Calculated properties

When cubic BiBr3Xe in I4_132 is calculated with r2SCAN, the calculated density is 4.55 g/cm³ and the atomization energy per atom is 1.93 eV/atom. Measurements on ZrS (NaCl type, Fm-3m) find a band gap of 0 eV (a metal, no gap). When tetragonal zirconium monosulfide in P4/nmm is calculated with rVV10, the calculated bandgap is 0.00 eV. We ran r²SCAN+rVV10 on rhombohedral cesium hexafluoroaurate in R-3 and found that its calculated minimum direct band gap is 2.92 eV. When vacancy-ordered double perovskite cesium hexachlorostannate is calculated with r²SCAN+rVV10, the calculated density is 3.65 g/cm³, the decomposition energy (negative if stable) is -95 meV/atom and the atomization energy per atom is 3.32 eV/atom. We ran r²SCAN+rVV10 on orthorhombic O4TaV in Pnc2 and found that its calculated minimum direct band gap is 0.53 eV. When Cr4GeS8 in F-43m is calculated with r2SCAN, the largest atomic magnetic moment is 2.71 Bohr magnetons, the magnetisation μ0M is 0.00 T and the energy gain of the FM state over the most stable alternative spin configuration is -11 meV per magnetic atom. We ran r²SCAN+rVV10 on orthorhombic AuNaSe in Fddd and found that its calculated density is 6.62 g/cm³, its decomposition energy (negative if stable) is 26 meV/atom and its atomization energy per atom is 3.22 eV/atom. When cubic Li3Lu4Pt4Si4 in P-43m is calculated with r2SCAN, the total magnetic moment per atom is 0.00 μB/atom. When a two-dimensional crystal of hexagonal Al2Bi2Cl8Cu2S3 in P6_3/m (1 layer) is calculated with PET-OMat-S+D3(BJ) (machine-learned potential), the cleavage energy is 0.24 J/m2. When rhombohedral C2GaNb3 in R3m is calculated with PBEsol, the room-temperature resistivity is 49.4 μΩ-cm. When Pd(100)|NiO|MgO at +1% strain is calculated with VASP (PBE+U), the WF is 3.22 eV, the ΔE_ordering is 36.7 meV, the in-plane stress of the film is -7.63 N/m and the ideal work of separation is 0.779 J/m2. When orthorhombic Cs3LuO6Sc2 in Pna2_1 is calculated with r2SCAN, the total magnetic moment per atom is 0.00 μB/atom. We ran r²SCAN+U on CrSbF8 in Cmcm and found that its calculated density is 3.71 g/cm³ and its decomposition energy (negative if stable) is 17 meV/atom. We ran PBEsol on monoclinic C2CaN2Pt in C2/m and found that its ΔEf is -0.31 eV/atom. We ran PBEsol on tetragonal bismuth niobate in I4_1/amd and found that its electron effective mass m* is 0.48 m_0. We ran r2SCAN on tetragonal AlGaTi in I4_1/amd and found that its fraction of incident solar radiation absorbed by a flat surface is 44 %, its −ε1/ε2 at 633 nm is 0.00, its power reflection coefficient at 633 nm is 54 %, its visible light transmission (VLT) at 10 nm film thickness is 22 %, its 633 nm reflectivity contrast between light polarizations is 1 points and its mean imaginary relative permittivity ε″ due to interband transitions in the 800–2500 nm range is 36.3. When tetragonal OSZn2 in P-4m2 is calculated with PBEsol, the mean atomic volume is 15.2 A^3/atom. When rhombohedral Cu3Te2Ti in R-3m is calculated with HSE06+D3, the calculated density is 7.70 g/cm³ and the decomposition energy (negative if stable) is 236 meV/atom. When orthorhombic AlBC in Cmcm is calculated with PBE, the calculated bandgap is 0.00 eV. We ran HSE06+D3 on FeF3·2H2O in C2/m and found that its ΔEf is -1.72 eV/atom. When trigonal CdClF in P31m is calculated with r2SCAN, the total magnetic moment per atom is 0.00 μB/atom. We ran HSE06 on rhombohedral LiScSe2 in R-3m and found that its calculated bandgap is 1.96 eV. We ran r2SCAN on cubic Co4FeZr in F-43m and found that its largest atomic magnetic moment is 3.13 Bohr magnetons, its magnetisation μ0M is 1.32 T, its modulus of the electron spin polarization P(EF) is 30 % and its energy gain of the FM state over the most stable alternative spin configuration is 90 meV per magnetic atom. When hexagonal Li2N5O5V8 in P-6m2 is calculated with the learned potential PET-OMATPES, at its own relaxed structure and not DFT's, the MLIP-relaxed volume is 8.37 A^3/atom, the E_form (relaxed and evaluated with an ML potential) is -1.885 eV/atom and the E_hull (ML potential only, no DFT relaxation) is 32 meV/atom.